According to vdW-DF3-opt2, tetragonal RhMoNbTa (space group P4mm, No. 99) has a cell volume V (4 atoms) of 64.78 Å³ and a volume per atom of 16.19 Å³.

According to MACE-MPA-0 (machine-learned potential), hcp Co has a cell volume V of 21.73 Å³ and a number of atoms in the cell of 2.

According to r2SCAN, orthorhombic SnHf3Si (space group Cmmm, No. 65) has a cell volume V (Z = 4) of 397.6 Å³.

At the r2SCAN level, spinel CdGa2O4 (space group Fd-3m) shows a cell volume V (56 atoms) of 639.0 Å³.

At the HSE06 level, PbMgSc4S8 (space group F-43m) shows a cell volume V of 1300 Å³ and a number of atoms in the cell of 56.

According to r2SCAN+rVV10, rhombohedral MoVScO7 (space group R3m, No. 160) has a cell volume V (hexagonal axes, 30 atoms) of 413.1 Å³.

At the r2SCAN level, tetragonal PdNiHf8 (space group P4/mmm, No. 123) shows a cell volume V of 200.5 Å³, a number of atoms in the cell of 10 and a volume per atom of 20.05 Å³.

According to PET-OMat-S (machine-learned potential), PtCu2 (space group I4/mmm) has a cell volume V (6 atoms) of 78.73 Å³.

At the PBE level, rhombohedral Zn4MgO5 (space group R3m, No. 160) shows a cell volume V (hexagonal axes) of 370.5 Å³ and a number of formula units Z of 3.

According to PBEsol, orthorhombic ZrSrO3 (space group Imma, No. 74) has a cell volume V of 274.1 Å³ and a number of formula units Z of 4.

According to r2SCAN, hexagonal Co2Ca (space group P6_3/mmc, No. 194) has a cell volume V of 189.2 Å³ and a number of formula units Z of 4.

At the SevenNet-l3i5+D3(BJ) (machine-learned potential) level, Mg3BeTe4 (space group P-43m) shows a cell volume V (Z = 1) of 241.3 Å³ and a volume per atom of 30.17 Å³.

At the PBE level, rhombohedral BiSb (space group R3m, No. 160) shows a cell volume V (hexagonal axes, Z = 3) of 206.5 Å³.

According to r2SCAN+rVV10, SrOsB (space group P4/nmm) has a cell volume V (6 atoms) of 142.6 Å³.

According to RPBE, orthorhombic SiSnO4 (space group Cmmm, No. 65) has a cell volume V of 125.0 Å³ and a number of formula units Z of 2.

According to r2SCAN+rVV10, monoclinic CdMg3B16 (space group Pm, No. 6) has a cell volume V of 181.0 Å³ and a number of formula units Z of 1.

According to PW91, trigonal Zn2AsI (space group P3m1, No. 156) has a cell volume V of 100.2 Å³, a number of formula units Z of 1 and a volume per atom of 25.05 Å³.

At the r2SCAN+rVV10 level, triclinic AuSeO3 (space group P-1, No. 2) shows a cell volume V (10 atoms) of 152.2 Å³ and a volume per atom of 15.22 Å³.

According to HSE06, orthorhombic FeCuPb2Sr2O6 (space group Pnc2, No. 30) has a cell volume V (Z = 2) of 373.7 Å³ and a volume per atom of 15.57 Å³.

According to r2SCAN+rVV10, Sr4Bi2O (space group I4mm) has a cell volume V (Z = 2) of 437.4 Å³.

According to r2SCAN, monoclinic Si4N5 (space group C2/m, No. 12) has a cell volume V (36 atoms) of 457.9 Å³.

According to r2SCAN, orthorhombic MgSi3 (space group Cmcm, No. 63) has a cell volume V of 3323 Å³, a number of atoms in the cell of 160 and a volume per atom of 20.77 Å³.

At the r2SCAN+rVV10 level, tetragonal Hg2Nd2Ba2H (space group I-4, No. 82) shows a cell volume V of 871.6 Å³ and a number of atoms in the cell of 28.

At the r2SCAN+rVV10 level, Sr3Po2Br2 (space group R-3m) shows a cell volume V (hexagonal axes) of 775.1 Å³ and a number of atoms in the cell of 21.

At the r2SCAN level, monoclinic HfSc5N4 (space group C2/m, No. 12) shows a cell volume V (Z = 2) of 279.6 Å³.

According to PBE, monoclinic SbOF (space group P2_1/c, No. 14) has a cell volume V (12 atoms) of 217.7 Å³.

At the LDA level, hexagonal MoS2 (space group P-6m2, No. 187) shows a cell volume V (Z = 3) of 158.1 Å³.

At the MS0 level, trigonal Sn2Rh2YMg (space group P-3m1, No. 164) shows a cell volume V (6 atoms) of 118.5 Å³.

At the r2SCAN+rVV10 level, tetragonal NaCsSe (space group P4/nmm, No. 129) shows a cell volume V (Z = 2) of 196.9 Å³.

At the r2SCAN+rVV10 level, monoclinic TaPtCl6 (space group C2/m, No. 12) shows a cell volume V (16 atoms) of 389.7 Å³.

At the r2SCAN level, orthorhombic HgCd2SeTe2 (space group Imm2, No. 44) shows a cell volume V of 398.9 Å³, a number of atoms in the cell of 12 and a volume per atom of 33.24 Å³.

According to r2SCAN, monoclinic InRb2Ge4As7 (space group Cm, No. 8) has a cell volume V (28 atoms) of 798.8 Å³.